DFT results

Li6SnGeSb6Te14 (space group R3) / r2SCAN / ρ_calc: 5.57 g/cm3 / E_compound − E_competing phases: 23 meV/atom / cohesion energy: 2.73 eV atom⁻¹